Computed values

crystal, space group, method, result
CsBeI₃, C2/m, hybrid DFT (HSE06), "calculated direct gap Eg^dir 5.11 eV; calculated energy gap including spin-orbit interaction 4.84 eV; calculated direct gap Eg,dir with spin-orbit coupling included 4.84 eV"
PdTeCl₂, P-1, hybrid DFT (HSE06), calculated direct gap Eg^dir 1.72 eV